DFT results

With MACE-MPA-0 (machine-learned potential), we obtain for Ge3SnSi2N8 (C2) a cell volume (28 atoms) of 328.1 Å³. Calculations on RbAgC2 (P4_2/mmc) with DFT (r2SCAN) yield a cell volume (Z = 2) of 215.4 Å³. Calculations on Sr2AuO2Cl (R-3m) with PET-OMAD-S (machine-learned potential) yield a cell volume (hexagonal axes, Z = 3) of 389.1 Å³ and a volume per atom of 21.62 Å³. With r²SCAN+rVV10, we obtain for ScWP2 (P-1) a cell volume (16 atoms) of 267.5 Å³. Calculations on wurtzite CdTe (P63mc) with DFT (r2SCAN) yield a cell volume of 141.1 Å³, a number of formula units Z of 2 and a volume per atom of 35.29 Å³. With r²SCAN0, we obtain for NaHoF4 (P-1) a cell volume of 164.3 Å³ and a number of atoms in the cell of 12. With DFT-PBE, we obtain for Nd4InSbS9 (P4_32_12) a cell volume (120 atoms) of 2950 Å³. Calculations on germanium carbide (R-3m) with DFT (r2SCAN) yield a cell volume (hexagonal axes, 12 atoms) of 148.0 Å³.